First-principles data

ZrVO<sub>4</sub> (P2/c, No. 13) by r2SCAN+U → electron density of states mass 7.7 m_e, effective density of conduction states at 300 K 5.4e+20 per cm³, distance to the next conduction band of its spin 0.00 eV, hole mass 4.4 m_e, hole density of states mass 4.7 m_e, effective density of valence states at 300 K 2.6e+20 per cm³
Ga<sub>2</sub>Sn (Fd-3m, No. 227) by DFT-r2SCAN → reflectance (450 nm) 93 %, reflectance (550 nm) 93 %, reflectance (633 nm) 93 %, reflectance (650 nm) 93 %
ordered CuGa<sub>0.5</sub>Al<sub>0.5</sub>SeS (C2, No. 5), interstitial hydrogen by DFT-HSE06 → transition level above valence band (+1/-1) 1.12 eV, transition level below conduction band (+1/-1) 1.05 eV
Ca3SbN (Pm-3m), 121Sb Mössbauer spectrum by DFT-r2SCAN → isomer shift against InSb (Sb) 1.84 mm/s, quadrupole coupling (Sb) 0.00 mm/s
NaAgPbSnCl<sub>6</sub> (R3, No. 146) by DFT-HSE06 → hole mass (harmonic mean over directions) 1.220 m_e, energy of mixing from Na2PbSnCl6 and Ag2PbSnCl6 in the R3 structure 3.363 meV/atom
IrV<sub>2</sub>S<sub>6</sub> (P-1, No. 2) by r2SCAN+rVV10 → elastic constant (C11) 165 GPa, elastic constant (C12) 19.2 GPa, elastic constant (C13) 30.3 GPa, elastic constant (C22) 45.6 GPa, elastic constant (C23) 39.7 GPa, elastic constant (C33) 94.3 GPa
YCoSiN (P4/nmm) by DFT-r2SCAN → colour CIELAB (L*) 64, colour CIELAB (a*) -4, colour CIELAB (b*) -2, colour CIELAB (C*) 4
ScAgSSe (Cm, No. 8), -2% biaxial strain in the (010) plane by DFT-r2SCAN → lattice constant a 6.551 Å, lattice constant b 3.857 Å, lattice constant c 6.463 Å, density 5.392 g/cm³, mean distance to the nearest neighbour 2.616 Å, shortest distance from Ag to its first shell of neighbours 2.638 Å
CsClF (I4/mmm, No. 139) by PBEsol+D3 (remark: doubtful) → hole mass (harmonic mean over directions) 4.259 m_e
ScBiO<sub>3</sub> (Cc, No. 9) by DFT-PBEsol → shortest distance from Sc to its first shell of neighbours 2.070 Å, longest distance from Sc to its first shell of neighbours 2.146 Å
Sn<sub>3</sub>As<sub>2</sub>Te<sub>2</sub>S<sub>4</sub> (R-3m, No. 166) by r2SCAN+rVV10 → electron density of states mass 0.18 m_e, effective density of conduction states at 300 K 1.9e+18 per cm³, distance to the next conduction band 0.40 eV, hole mass 0.20 m_e, hole density of states mass 0.96 m_e, effective density of valence states at 300 K 2.4e+19 per cm³
Sc<sub>2</sub>IrCu (P4/mmm, No. 123) by DFT-r2SCAN → colour CIELAB (L*) 71, colour CIELAB (a*) 5, colour CIELAB (b*) 8, colour CIELAB (C*) 9